[PBE] rhombohedral LuIn3Cl6 in #146: unit cell volume (hexagonal axes) = 1039 Å³, number of formula units Z = 3
[LDA] PbSnSTe in P4/mmm: unit cell volume = 113.2 Å³, number of atoms in the cell = 4, volume per atom = 28.29 Å³